Compound	Space group	Method	Computed band gap Eg [eV]
Ga4GeAs2Te	#121	HSE06	1.00
C16H13BrO2S	#2	HSE06	3.40